Compound & Space group & Method & Result \\
\hline
orthorhombic K$_2$ZnO$_2$ & Ibam, No. 72 & a calculation of effective masses (r2SCAN on HSE06's structure, without spin-orbit coupling) & effective hole mass m$_h$* along the direction of smallest mass 3.12 m₀; largest principal effective mass of holes 11.67 m₀; vertical energy spacing from the valence band edge to the next band below 0.23 eV; minimum CB to CB+1 separation ΔE$_{min}$ around the CBM 3.28 eV; minimum VB1–VB2 splitting over states near the VBM 0.12 eV \\
SbB3O6 & C2 & a calculation of effective masses (r2SCAN on HSE06's structure, without spin-orbit coupling) & effective hole mass m$_h$* along the direction of smallest mass 1.49 m₀; largest principal effective mass of holes 27.91 m₀; vertical energy spacing from the valence band edge to the next band below 1.15 eV; minimum CB to CB+1 separation ΔE$_{min}$ around the CBM 1.65 eV; minimum VB1–VB2 splitting over states near the VBM 0.82 eV \\
TlOH & Cmc21 & a calculation of effective masses (r2SCAN on HSE06+D3's structure, without spin-orbit coupling) & effective hole mass m$_h$* along the direction of smallest mass 0.57 m₀; largest principal effective mass of holes 1.11 m₀; vertical energy spacing from the valence band edge to the next band below 1.44 eV; minimum CB to CB+1 separation ΔE$_{min}$ around the CBM 0.42 eV; minimum VB1–VB2 splitting over states near the VBM 1.26 eV \\
trigonal GaSeBr & P3m1, No. 156 & a calculation of effective masses (r2SCAN on HSE06+D3's structure, without spin-orbit coupling) & effective hole mass m$_h$* along the direction of smallest mass 1.75 m₀; largest principal effective mass of holes 4.07 m₀; vertical energy spacing from the valence band edge to the next band below 0.00 eV; minimum CB to CB+1 separation ΔE$_{min}$ around the CBM 3.40 eV; minimum VB1–VB2 splitting over states near the VBM 0.00 eV \\
trigonal Ca$_3$Sb$_2$ & P$\bar{3}$m1, No. 164 & r2SCAN & effective hole mass m$_h$* along the direction of smallest mass 0.21 m₀; largest principal effective mass of holes 1.23 m₀; hole density-of-states effective mass 0.65 m₀; vertical energy spacing from the valence band edge to the next band below 0.87 eV; minimum VB1–VB2 splitting over states near the VBM 0.76 eV; splitting between the spin-up and spin-down valence band maxima 0.00 eV \\
trigonal Mg$_2$CdAs$_2$ & P3m1, No. 156 & a calculation of effective masses (r2SCAN on HSE06's structure, without spin-orbit coupling) & effective hole mass m$_h$* along the direction of smallest mass 0.16 m₀; largest principal effective mass of holes 1.22 m₀; vertical energy spacing from the valence band edge to the next band below 0.19 eV; minimum CB to CB+1 separation ΔE$_{min}$ around the CBM 0.88 eV; minimum VB1–VB2 splitting over states near the VBM 0.09 eV; mean m* of the heavier charge carrier (r²SCAN) 0.39 m₀ \\
tetragonal LiAlO$_2$ & I$\bar{4}$2d, No. 122 & a calculation of effective masses (r2SCAN on HSE06's structure, without spin-orbit coupling) & effective hole mass m$_h$* along the direction of smallest mass 5.63 m₀; largest principal effective mass of holes 6.13 m₀; vertical energy spacing from the valence band edge to the next band below 0.28 eV; minimum CB to CB+1 separation ΔE$_{min}$ around the CBM 1.47 eV; minimum VB1–VB2 splitting over states near the VBM 0.00 eV \\
tetragonal LuAgS$_2$ & I4$_1$/amd, No. 141 & a calculation of effective masses (r2SCAN on HSE06's structure, without spin-orbit coupling) & effective hole mass m$_h$* along the direction of smallest mass 0.46 m₀; largest principal effective mass of holes 2.55 m₀; vertical energy spacing from the valence band edge to the next band below 0.00 eV; minimum CB to CB+1 separation ΔE$_{min}$ around the CBM 0.51 eV; minimum VB1–VB2 splitting over states near the VBM 0.00 eV \\